Simulation summary

With r2SCAN+rVV10, we obtain for C16H12Cl4N2 [P21/c] an E_f of 0.0 eV/atom.
Calculations on CuPd9Ni2 [P4/mmm, No. 123] with r2SCAN meta-GGA yield an E_f of 0.0 eV/atom.
Calculations on CaYZn2Ga4 [Amm2] with DFT (PBEsol) yield an E_f of -0.5 eV/atom.
Calculations on Ta3TiV2N6 [P-6] with DFT (PBEsol) yield an E_f of -1.3 eV/atom.
With r2SCAN meta-GGA, we obtain for Hf5N4 [P-3m1, No. 164] (non-spin-polarized) an E_f of -1.7 eV/atom.
Calculations on URbO3Cl [P21/m, No. 11] with DFT-LDA (remark: doubtful: it includes the strain energy of another functional's geometry) yield an E_f of -2.9 eV/atom.
Calculations on Bi3Ba5O [Pnma, No. 62] with r2SCAN+rVV10 yield an E_f of -1.5 eV/atom.
Calculations on AlHf2NbO8 [I-4m2] with HSE06 hybrid DFT yield an E_f of -3.2 eV/atom.